Q: What does r2SCAN meta-GGA give for MgCdZn2O4 (I-42m)?
A: The unit-cell volume is 205.5 Å³ and the number of atoms in the cell is 16.

Task: estimate the DFT (PBEsol) result for GaB2 (P6/mmm).
Answer: unit-cell volume 27.79 Å³ and number of atoms in the cell 3

Task: estimate the r2SCAN meta-GGA result for trigonal F6HgLiRb (P312).
Answer: unit-cell volume 156.4 Å³ and number of formula units Z 1

Q: What does r2SCAN+rVV10 give for trigonal AmBi2Na3 (P-3m1)?
A: The unit-cell volume (Z = 1) is 172.4 Å³.

Task: estimate the r2SCAN meta-GGA result for monoclinic Au7Cu2In2 (C2/m).
Answer: unit-cell volume 404.9 Å³ and number of atoms in the cell 22

Task: estimate the r2SCAN meta-GGA result for Mg11Zn4VSe16 (I4/mmm).
Answer: unit-cell volume (64 atoms) 1279 Å³

Q: What does r2SCAN meta-GGA give for α-Ti (P63/mmc)?
A: The unit-cell volume (2 atoms) is 34.69 Å³.

Q: What does PET-OMAD-S (machine-learned potential) give for In3Sn (I4/mmm)?
A: The unit-cell volume (8 atoms) is 206.8 Å³.

Q: What does DFT (PBE) give for monoclinic hafnium oxide (remark: doubtful)?
A: The unit-cell volume is 141.8 Å³ and the number of atoms in the cell is 12.

Q: What does rev-vdW-DF2 give for orthorhombic Ag2GaInSr (Imm2)?
A: The unit-cell volume is 235.5 Å³ and the number of atoms in the cell is 10.

Task: estimate the DFT (PBE) result for rhombohedral C3Si (R3m).
Answer: unit-cell volume (hexagonal axes, 12 atoms) 98.25 Å³

Q: What does PET-OMat-S (machine-learned potential) give for orthorhombic GeHf (Pnma)?
A: The unit-cell volume (8 atoms) is 148.4 Å³.

Task: estimate the MACE-MPA-0 (machine-learned potential) result for orthorhombic Al2CaNiPt2 (Cmmm).
Answer: unit-cell volume 204.3 Å³, number of atoms in the cell 12 and volume per atom 17.02 Å³

Task: estimate the DFT (PBEsol) result for ScU3Co6Ge2 (P3m1).
Answer: unit-cell volume 167.0 Å³ and number of atoms in the cell 12

Q: What does r2SCAN meta-GGA give for hexagonal AcAu5 (P6/mmm)?
A: The unit-cell volume is 130.6 Å³ and the number of formula units Z is 1.

Task: estimate the r2SCAN+rVV10 result for triclinic GeS3Tl2 (P-1).
Answer: unit-cell volume (12 atoms) 316.7 Å³ and volume per atom 26.39 Å³

Task: estimate the DFT (PBEsol) result for rhombohedral HgPb4SSe4 (R3m).
Answer: unit-cell volume (hexagonal axes) 1043 Å³, number of formula units Z 3 and volume per atom 34.76 Å³

Q: What does r2SCAN+D3(BJ) give for triclinic C20H18N4 (P-1)?
A: The unit-cell volume is 389.9 Å³ and the number of formula units Z is 1.

Task: estimate the r2SCAN meta-GGA result for Cu5Zn4Ga (R-3m).
Answer: unit-cell volume (hexagonal axes) 376.5 Å³ and number of formula units Z 3

Q: What does HSE06 hybrid DFT give for tetragonal In2NaSbTe2 (I-4m2)?
A: The unit-cell volume is 449.8 Å³, the number of atoms in the cell is 12 and the volume per atom is 37.48 Å³.

Task: estimate the PET-OMat-S (machine-learned potential) result for monoclinic Al4As3Sb (Cm).
Answer: unit-cell volume 401.8 Å³ and number of formula units Z 2

Q: What does r2SCAN+rVV10 give for monoclinic AlHSe (C2/m)?
A: The unit-cell volume (Z = 8) is 413.5 Å³.

Q: What does PET-MAD-S 1.6 (machine-learned potential) give for rhombohedral ordered CdS0.2Se0.6Te0.2 (R3m)?
A: The unit-cell volume (hexagonal axes) is 878.9 Å³ and the number of atoms in the cell is 30.

Q: What does r2SCAN meta-GGA give for monoclinic Ir2Nd5O12 (C2/m)?
A: The unit-cell volume (Z = 2) is 557.1 Å³.

Task: estimate the r2SCAN+U result for rhombohedral Cl8CoNa6 (R-3m).
Answer: unit-cell volume (hexagonal axes, Z = 3) 1032 Å³ and volume per atom 22.94 Å³

Task: estimate the MACE-MPA-0 (machine-learned potential) result for tetragonal ordered Hf0.5Ti0.5O2 (P-421m).
Answer: unit-cell volume (12 atoms) 140.2 Å³ and volume per atom 11.68 Å³

Task: estimate the PBE+D3(BJ) result for trigonal AsClTi (P3m1).
Answer: unit-cell volume (Z = 1) 61.02 Å³

Q: What does MACE-MPA-0+D3(BJ) (machine-learned potential) give for monoclinic AuO (C2/m)?
A: The unit-cell volume (Z = 4) is 122.5 Å³.

Task: estimate the DFT (PBEsol) result for BaHf(BO3)2 (R-3c).
Answer: unit-cell volume (hexagonal axes) 772.2 Å³, number of formula units Z 6 and volume per atom 12.87 Å³

Task: estimate the DFT (PBE) result for orthorhombic HfRuSi (Ima2).
Answer: unit-cell volume (Z = 12) 565.9 Å³

Task: estimate the DFT (PBEsol) result for tetragonal AuGa2Sc3 (P4/mmm).
Answer: unit-cell volume (Z = 1) 110.8 Å³

Q: What does DFT (PBE) give for rhombohedral KS2Ti (R-3m)?
A: The unit-cell volume (hexagonal axes, 12 atoms) is 253.9 Å³.